Computed values

We ran r2SCAN+U shifted to the HSE06 gap on Ra2CuMn(P2O7)2 [P1] and found that its calculated onset above band gap is 0.02 eV, its direct absorption at 589 nm is 0.00 per μm and its efficiency of an ideal solar cell 0.5 μm thick by direct absorption is 1.8 %. We ran r2SCAN on Al₄As₆GaIn [Cm] and found that its lattice constant a is 17.71 Å, its lattice constant b is 4.062 Å and its lattice constant c is 8.131 Å. When CuDy₂Ga [P4/mmm] (-1.5% axial strain in the [001] direction) is calculated with PBEsol+SOC (remark: not the ground state), the density of states within about 0.2 eV of the Fermi level is 3.997 states/eV per atom, the largest spin moment on one atom is 4.508 μB and the largest orbital moment on one atom, in size is 3.245 μB. We ran r2SCAN on F₅Hg₂ [P1̄] and found that its mean Bader charge (Hg) is 1.52 e and its mean Bader charge (F) is -0.61 e. When IrMnRuV [F4̄3m] is calculated with r2SCAN, the shear modulus is 114 GPa, the Young's modulus is 296 GPa, the Poisson ratio is 0.30, the density is 12.1 g/cm³, the hydrostatic bulk modulus is 246 GPa and the universal anisotropy index is 0.27. We ran SCAN+rVV10 on GaHgNi [P4₂/mmc] (remark: doubtful: the average over energy may be far from the value at the Fermi level itself, and can even change the other way) and found that its density of states within about 0.4 eV of the Fermi level is 0.408 states/eV per atom. When Br₅PuTh [P2₁/m] is calculated with r2SCAN+rVV10, the nearest neighbours (Pu–Br) is 2.97 Å and the nearest neighbours (Th–Br) is 2.99 Å. When Co₃P [P4/nmm] is calculated with r2SCAN, the shear modulus is 115 GPa and the Young's modulus is 296 GPa. When AlH₆LiRb₂ [P3̄m1] is calculated with r2SCAN, the mean Bader basin volume (Rb) is 27.9 Å³, the mean Bader basin volume (Li) is 3.4 Å³, the mean Bader basin volume (Al) is 4.5 Å³ and the mean Bader basin volume (H) is 13.6 Å³. When Ba2YHfO6 [Fm-3m] is calculated with HSE06, the sizes of the largest moments within atomic spheres (O) is 0.18 μB. We ran r2SCAN on the (100) surface of B2 ScRh [Pm-3m] (ending in half a plane of Rh over Sc) and found that its work function is 3.53 eV. We ran r2SCAN on Cs₂F₄O₂W [C2/m] and found that its volume is 19.1 Å³/atom. When NiO₄Pt [Cmmm] is calculated with r2SCAN+U, the plasma frequency is 0.47 eV, the rms Fermi velocity is 1.02 ×10⁵ m/s, the resistivity times mean free path is 253 ×10⁻¹⁶ Ω m², the lowest plasma frequency is 0.23 eV, the highest plasma frequency is 0.70 eV and the resistivity times mean free path along best axis is 127 ×10⁻¹⁶ Ω m². When a (110)-oriented PPdRu surface [F4̄3m] (film 5.9 angstroms in thickness) is calculated with HSE06 (remark: doubtful: it includes the strain energy of another functional's geometry), the surface energy is 1.64 J/m2. We ran r2SCAN on NbV7Mo4 [P-1] and found that its energy of formation is -0.06 eV/atom. When an iron-for-copper substitution in chalcopyrite BCuSe₂ (site fraction 1/8) is calculated with r2SCAN, the lattice constant a is 5.291 Å, the lattice constant c is 9.684 Å, the mean distance from the doped site to its 4 nearest neighbours is 2.388 Å and the change in volume per atom is 0.286 %. When Zn4(P2Se6)3 [C2/m] is calculated with r2SCAN, the r2SCAN gap without the coupling is 1.12 eV. We ran r2SCAN on BaCa₂O₃ [P3̄m1] and found that its mean phonon frequency (Ba) is 104 cm-1, its mean phonon frequency (Ca) is 215 cm-1 and its mean phonon frequency (O) is 301 cm-1. When Ga₅Os₂Si [Fmmm] is calculated with r2SCAN, the shear modulus is 38 GPa and the Young's modulus is 101 GPa. When CoLa₂Ni₄Si₃ [P4̄m2] is calculated with PBEsol+SOC, the net moment is 0.22 μB/atom. When Cs2LiTaO4 [Pm-3n] is calculated with PBE0, the energy of formation is -2.20 eV/atom. We ran r2SCAN on BaPdSn₂ [R3̄m] and found that its states at Fermi level with spin-orbit coupling is 0.36 per eV per atom. We ran DD-RSH-CAM on Sr on K's site in KIO4 [I41/a] (remark: further charges may be stable) and found that its transition level above valence band (+1/0) is 6.21 eV and its transition level below conduction band (+1/0) is 1.28 eV. When Ge₂NiRu [Pmc2₁] is calculated with r2SCAN, the states at the Fermi level per eV per atom of its element (Ni 3d) is 0.15, the states at the Fermi level per eV per atom of its element (Ru 4d) is 0.20, the states at the Fermi level per eV per atom of its element (Ge 4s) is 0.011 and the states at the Fermi level per eV per atom of its element (Ge 4p) is 0.078.